When HfPtCu4 in F-43m is calculated with DFT-PBEsol, the lowest optical phonon at the zone centre (negative if imaginary) is 102.7 cm⁻¹, the electron-phonon coupling constant λ is 0.138 and the electrons' mean free path at 300 K is 15.15 nm.

When orthorhombic V3CaSb4 in Fmmm is calculated with DFT-r2SCAN, the bulk modulus is 56 GPa.

When monoclinic SnPt2Hf2Ge in Pm is calculated with DFT-r2SCAN, the distance to the next valence band is 0.00 eV.

When orthorhombic Ga8Cu3Ca3 in Immm is calculated with DFT-r2SCAN, the resistivity times mean free path along worst axis is 23.8 ×10⁻¹⁶ Ω m².

We ran DFT-r2SCAN on SrMgGaGe2 in I-4m2 and found that its volume is 22 Å³ per atom.

In the lab, CO2 (dry ice, Pa-3) shows a density of 1.563 g/cm³. We ran r2SCAN+D3(BJ) on monoclinic CO2 in C2/c and found that its lattice constant b is 6.120 Å, its density is 1.599 g/cm³, its mean distance to the nearest neighbour is 1.160 Å, its β of the conventional cell is 103.1 °, its shortest distance from C to its first shell of neighbours is 1.160 Å and its longest distance from C to its first shell of neighbours is 1.160 Å.

We ran DFT-r2SCAN on CuHg2NiO4 in P2/c and found that its energy of formation is -0.6 eV per atom.

We ran DFT-r2SCAN on orthorhombic Au3PdBa4 in Pmm2 and found that its nearest neighbours (Pd–Au) is 3.00 Å, its nearest neighbours (Au–Au) is 3.09 Å, its nearest neighbours (Ba–Pd) is 3.33 Å and its nearest neighbours (Ba–Au) is 3.38 Å.

We ran r2SCAN with HSE06 band edges on the Ag self-interstitial in monoclinic Ti4Ag2O9 in C2/m and found that its transition level above valence band (+1/0) is 3.05 eV and its transition level below conduction band (+1/0) is 0.12 eV.

We ran DFT-r2SCAN on hexagonal Mg3LaP3 in P63/mmc and found that its electron density of states mass is 1.4 m_e, its effective density of conduction states at 300 K is 4.2e+19 per cm³, its distance to the next conduction band is 0.00 eV, its hole mass is 1.5 m_e, its hole density of states mass is 2.3 m_e and its effective density of valence states at 300 K is 8.5e+19 per cm³.

When tetragonal AgBaSe2 in P4/nmm is calculated with r2SCAN+rVV10, the wavelength (dip in reflectance) is 570 nm and the reflectance (dip in reflectance) is 11 %.

When orthorhombic MoLaN3 in Ama2 (on the lattice of YMoN3) is calculated with DFT-PBEsol, the lowest optical phonon at the zone centre (negative if imaginary) is 32.52 cm⁻¹.